Computed values

When Ba4P2IBr (P2/m) is calculated with PBEsol, the formation energy is -1.59 eV/atom.
We ran r2SCAN on TiNiPt3 (C2/m) and found that its formation energy is -0.66 eV/atom.
We ran r2SCAN on Mn2Pt9In (P4/mmm) and found that its formation energy is -0.48 eV/atom.
When B32 LiIn is calculated with rev-vdW-DF2, the formation energy is -0.28 eV/atom.
When PdPt2Bi2 (R-3m) is calculated with PET-OMat-S (machine-learned potential), the formation energy is -0.21 eV/atom.
When RbSbO3 (R-3) is calculated with r2SCAN, the formation energy is -1.74 eV/atom.
We ran r2SCAN on Mn3B (Cmcm) and found that its formation energy is -0.22 eV/atom.
When Ca4ScPd5 (P4/mmm) is calculated with r2SCAN, the formation energy is -0.71 eV/atom.
We ran PET-OMat-S (machine-learned potential) on ZrSnSe4 (I-4) (remark: doubtful: it relaxed to a cell whose proportions differ from the given one's by over 8%) and found that its formation energy is -0.65 eV/atom.
When MgHgTe2 (P3m1) is calculated with r²SCAN+rVV10, the formation energy is -0.52 eV/atom.
When MgCoPd2B (P4/mmm) is calculated with BEEF-vdW, the formation energy is -0.29 eV/atom.
When Ac2ReO5 (I4/m) is calculated with r2SCAN, the formation energy is -3.06 eV/atom.
When HfTi2Ni3PdAs4 (Pm) is calculated with r2SCAN, the formation energy is -0.77 eV/atom.
We ran r²SCAN+rVV10 on RbTlHgBr4 (P21/m) and found that its formation energy is -1.07 eV/atom.
We ran r²SCAN0 on copper metaborate (I-42d) and found that its formation energy is -2.23 eV/atom.
We ran r²SCAN+rVV10 on K3Cu3Nb2Se8 (C2/c) and found that its formation energy is -0.96 eV/atom.
When Mg4Cu4InSn3 (P-43m) is calculated with r2SCAN, the formation energy is -0.17 eV/atom.
We ran r2SCAN on Zr2Ni2Sb (P4/mbm) and found that its formation energy is -0.60 eV/atom.
We ran r²SCAN+U on PdCrSbO6 (P42nm) and found that its formation energy is -1.51 eV/atom.
When Ba2S (P4/nmm) is calculated with r²SCAN+rVV10, the formation energy is -1.57 eV/atom.
When ScZn2Ge3 (I4/mmm) is calculated with r2SCAN, the formation energy is -0.18 eV/atom.
When Pr2TiO5 (Pnma) is calculated with r2SCAN, the formation energy is -3.59 eV/atom.
When Na3Pb2NpS6 (C2/m) is calculated with r2SCAN, the formation energy is -1.25 eV/atom.
When Cs2TlInTe2 (Pm) is calculated with PBEsol+D3(BJ) (remark: doubtful: it includes the strain energy of another functional's geometry), the formation energy is -0.54 eV/atom.
We ran HSE06 on Mg3AgCu2 (P4/mmm) (remark: doubtful: it includes the strain energy of another functional's geometry) and found that its formation energy is -0.14 eV/atom.
We ran r2SCAN on kappa-phase Hf9W4Fe and found that its formation energy is -0.05 eV/atom.
When Mg3SnSe4 (Cmmm) is calculated with LDA (remark: doubtful: it includes the strain energy of another functional's geometry), the formation energy is -1.02 eV/atom.
When ThCrB4 (Pbam) is calculated with r2SCAN, the formation energy is -0.57 eV/atom.
We ran r2SCAN on Nb4Si (R-3c) (nonmagnetic calculation) and found that its formation energy is -0.35 eV/atom.
When BaAu2SnS4 (C2221) is calculated with r2SCAN, the formation energy is -0.90 eV/atom.
We ran TPSS on NaLiTa2S4 (P-3m1) and found that its formation energy is -1.26 eV/atom.
When MgScInGa (Pmmm) is calculated with AM05, the formation energy is -0.42 eV/atom.